{"compound": "tetragonal Cs4H3F", "space_group": "I4/mmm", "method": "SevenNet-0 (machine-learned potential)", "conventional cell volume [Å³]": 522.1, "number of atoms in the cell": 16}